DFT results

rhombohedral Ti$_{4}$N$_{3}$ [R$\bar{3}$m] by isotropic Eliashberg theory in r²SCAN -> superconducting temperature by isotropic Eliashberg theory in r2SCAN, with any correction for spin-orbit coupling 2.5 K